{"formula": "amorphous LaTaO4 on a Si substrate", "xc": "DFT-r2SCAN", "remark": "a learned potential made the glass; this method failed its lab check", "density of the dielectric [g/cc]": 6.990, "high-frequency dielectric constant of the insulator": 4.053}